DFT results

compound & symmetry & method & interband part of Im ε(ω) at a photon energy of 3 eV & interband part of Im ε(ω) at a photon energy of 5 eV \\
\hline
Cu6AgSn & P-6m2 & DFT-r2SCAN & 8.5 & 6.1 \\